Calculated properties

Within PET-OMAD-S (machine-learned potential), TaZrB4 [P6/mmm, #191] (remark: without LO-TO splitting) is found to have a highest zone-center phonon frequency of 756 cm-1.

YPt6Cu [P4/mmm, #123] was studied in r²SCAN (remark: metallic, and in good metals electrons carry most of the heat), where its bulk over shear modulus equals 3.07, its longitudinal sound speed equals 4.16 km/s, its transverse sound speed equals 1.98 km/s, its mean sound speed equals 2.23 km/s, its Debye temperature equals 264 K and its minimum lattice thermal conductivity equals 0.72 W/(m K).